DFT results

With DFT-r2SCAN, we obtain for Ga5AlP4Bi2 [Pmm2] a conventional cell volume of 284.0 Å³, a number of atoms in the cell of 12 and a volume per atom of 23.67 Å³.